Computed values

DFT (r2SCAN) run on Y3MgAg (Cmcm) finished: states at the Fermi level = 0.90 per eV per atom
DFT (r2SCAN) run on Sr2Pd12Ga7 (P-6) finished: states at the Fermi level per eV per atom of its element (Sr 4d) = 0.32, states at the Fermi level per eV per atom of its element (Pd 4d) = 0.20, states at the Fermi level per eV per atom of its element (Ga 4s) = 0.081, states at the Fermi level per eV per atom of its element (Ga 4p) = 0.38
DFT (r2SCAN) run on SrCo4Ga8 (I4/mmm) finished: states at the Fermi level per eV per atom of its element (Sr 4d) = 0.26, states at the Fermi level per eV per atom of its element (Co 3d) = 0.79, states at the Fermi level per eV per atom of its element (Ga 4s) = 0.050, states at the Fermi level per eV per atom of its element (Ga 4p) = 0.17
DFT (r2SCAN) run on Y2Ru3Ir (P63/mmc) finished: resistivity times mean free path along worst axis = 17.0 ×10⁻¹⁶ Ω m²
r²SCAN with HSE06 band edges run on ordered Sr2.5Ca0.5AlO4F (Fmm2), Vac_F, in the growth environment that most promotes this defect finished: formation energy with Fermi level in mid gap = 0.36 eV
DFT (r2SCAN) run on Rh5Zn2GaB2 (P4/mbm) finished: mean interband ε2 from 800 to 2500 nm = 30
r²SCAN shifted to the HSE06 gap run on CsH2 (C2/m) finished: refractive index at long wavelengths = 1.62, electronic permittivity = 2.62, refractive index at 589 nm = 1.67, birefringence at long wavelengths = 0.048, birefringence at 589 nm = 0.060, Abbe number = 15
DFT (r2SCAN) run on Sc4Pt5In (P4/mmm) finished: interband ε2 (3 eV) = 5.3, interband ε2 (5 eV) = 15